DFT results

Within r2SCAN with spin-orbit coupling, chalcopyrite silver gallium telluride (temperature: 300, doping: 20) is found to have an n-type PF_max (300 K, τ = 10 fs) of 1.0 μW/(cm K²), a peak thermoelectric power factor (PF) for electrons along the most favorable axis at 300 K with a constant relaxation time of 10 fs of 1.1 μW/(cm K²), a conductivity effective mass at a hole concentration of 10²⁰ cm⁻³ and 300 K of 0.53 m_e, a p-type PF_max (300 K, τ = 10 fs) of 4.8 μW/(cm K²) and a doping-optimized p-type power factor along the most favorable axis at 300 K for a 10 fs scattering time of 5.3 μW/(cm K²).